Simulation summary

the study of adsorption in HSE06 (starting from r2SCAN's structures) predicts that the Hf4In3C2(0001) surface (P-6m2) has a hydrogen adsorption energy calculated with the HSE06 hybrid functional of 0.36 eV.
DFT-r2SCAN predicts that Mg5Rh2 (R-3m) has a plasma energy ħω_p of 4.86 eV, a r.m.s. Fermi speed of 7.96 ×10⁵ m/s, a ρ_0 × λ of 16.8 ×10⁻¹⁶ Ω m², a plasma frequency along the direction where it is lowest of 4.28 eV, a maximum plasma energy ħω_p of 5.13 eV and a figure of merit ρλ along the optimal transport axis of 15.4 ×10⁻¹⁶ Ω m².
DFT-r2SCAN predicts that Cs2Rb3AtO6 (C2/m) has a Bader volume averaged over Cs sites of 34.0 Å3, a Bader volume averaged over Rb sites of 26.0 Å3, a Bader volume averaged over At sites of 11.8 Å3 and a Bader volume averaged over O sites of 16.8 Å3.
DFT-r2SCAN predicts that Ag5BiSe4 (Immm) has an electron effective mass of 0.25 m0.
r2SCAN+rVV10 with HSE06 band edges predicts that Pm-3m TbHg(110)/C2/m AlNbO4(110) (remark: this method failed a lab check: a barrier's change between two metals on one substrate; 4f levels left out) has an n-type barrier height of 0.470 eV and a p-type barrier height of 4.65 eV.
DFT-r2SCAN predicts that CaIrGe2 (Cmcm) has a formation enthalpy of -0.65 eV/atom.
DFT-r2SCAN predicts that NbPtGa (P-6m2) has a (ρλ)_max (worst transport axis) of 19.4 ×10⁻¹⁶ Ω m².
r2SCAN+rVV10 gives Sn2CrTe6 (C2/m) a density ρ of 6.582 g/cm³, a nearest-neighbor distance averaged over all atoms of 2.850 angstrom, a length of lattice vector a of 14.02 angstrom, a lattice parameter b of 4.151 angstrom, a unit cell dimension c of 9.212 angstrom and a conventional unit-cell parameter β of 96.94 deg.